Simulation summary

## cubic Y6CoIn2 in Fm-3m
r²SCAN results
Y 4d projected DOS at the Fermi level (states/eV per Y atom): 0.81
Co 3d projected DOS at the Fermi level (states/eV per Co atom): 0.17
In 5s projected DOS at the Fermi level (states/eV per In atom): 0.017
In 5p projected DOS at the Fermi level (states/eV per In atom): 0.48

## tetragonal AlN in P42/mnm, interstitial Al
HSE06 results
remark: further charges may be stable
(+3/+2) CTL above the VBM: 3.73 eV
(+3/+2) CTL below the CBM: 1.47 eV
(+2/+1) CTL above the VBM: 3.75 eV
(+2/+1) CTL below the CBM: 1.45 eV
(+1/-1) CTL above the VBM: 4.66 eV
(+1/-1) CTL below the CBM: 0.55 eV

## tetragonal LiCd2GaO4 in I-4
r²SCAN results
electron DOS effective mass: 0.28 m0
effective conduction band density of states (300 K): 3.7e+18 cm⁻³
energy separation to the next conduction band: 4.27 eV
hole effective mass: 2.2 m0
hole density-of-states effective mass: 2.7 m0
NV (300 K): 1.1e+20 cm⁻³

## orthorhombic YZr2Pb in Cmcm
r²SCAN results
DOS at EF with SOC: 0.45 per eV per atom